Calculations on substitutional N on the S site (NS) in Cu2InGaS4 (space group I-4) (in the growth that favours it most) with r2SCAN with HSE06 band edges yield a defect formation energy of the 0 charge state for EF at the valence band edge of 2.23 eV and a defect formation energy of the -1 charge state for EF at the valence band edge of 3.00 eV. With r2SCAN with HSE06 band edges, we obtain for Ho on Na's site in O3-NaRhO2 (space group R-3m) (in the growth that favours it most) (remark: further charges may be stable) a defect formation energy of the +1 charge state for EF at the valence band edge of 1.69 eV. With r2SCAN+rVV10 with HSE06 band edges, we obtain for substitutional N on the Te site (NTe) in SrCa2Te3 (space group Immm) (site 4j at 0.5 0 0.17, in the growth that favours it most) a defect formation energy of the +2 charge state for EF at the valence band edge of 2.33 eV, a defect formation energy of the 0 charge state for EF at the valence band edge of 2.77 eV and a defect formation energy of the -1 charge state for EF at the valence band edge of 3.31 eV. Calculations on substitutional F on the O site (FO) in Bi3InO6 (space group R-3) (site 18f at 0.06 0.2 0.39, in the growth that favours it most) with r2SCAN with HSE06 band edges yield a defect formation energy of the +1 charge state for EF at the valence band edge of -1.65 eV and a defect formation energy of the -1 charge state for EF at the valence band edge of 3.62 eV. With r2SCAN with HSE06 band edges, we obtain for N on O's site in Y3AlO6 (space group Cmc21) (site 4a at 0 0.45 0.71, in the growth that favours it most) a defect formation energy of the +3 charge state for EF at the valence band edge of -1.50 eV, a defect formation energy of the 0 charge state for EF at the valence band edge of 2.17 eV and a defect formation energy of the -1 charge state for EF at the valence band edge of 4.32 eV. Calculations on a N antisite on the Ga site (NGa) in GaAl3N4 (space group Pm) (in the growth that favours it most) with r2SCAN with HSE06 band edges yield a defect formation energy of the +2 charge state for EF at the valence band edge of 5.72 eV, a defect formation energy of the +1 charge state for EF at the valence band edge of 6.77 eV, a defect formation energy of the 0 charge state for EF at the valence band edge of 9.15 eV, a defect formation energy of the -1 charge state for EF at the valence band edge of 11.69 eV, a defect formation energy of the -2 charge state for EF at the valence band edge of 15.32 eV and a defect formation energy of the -3 charge state for EF at the valence band edge of 19.35 eV. Calculations on N on S's site in GeS (space group P21/m) (in the growth that favours it most) with r2SCAN+rVV10 with HSE06 band edges (remark: The perfect crystal gains by a distortion that a defect or a carrier set off in another calculation, so it is probably unstable at 0 K, and these numbers are for the undistorted form) yield a defect formation energy of the 0 charge state for EF at the valence band edge of 1.71 eV and a defect formation energy of the -1 charge state for EF at the valence band edge of 1.72 eV. With r2SCAN with HSE06 band edges, we obtain for Ta vacancy in Ta2RuPtSn2 (space group I-42d) (in the growth that favours it most) a defect formation energy of the +1 charge state for EF at the valence band edge of 3.04 eV, a defect formation energy of the 0 charge state for EF at the valence band edge of 3.26 eV, a defect formation energy of the -1 charge state for EF at the valence band edge of 3.58 eV, a defect formation energy of the -2 charge state for EF at the valence band edge of 4.33 eV and a defect formation energy of the -3 charge state for EF at the valence band edge of 5.18 eV.